When trigonal PtCuAl3 intermetallic (P3m1) is calculated with PW91, the unit cell volume (Z = 1) is 79.98 Å³.

When tetragonal silver zinc oxide Ag2ZnO2 (I4/mmm) is calculated with HSEsol, the unit cell volume is 404.4 Å³ and the number of formula units Z is 4.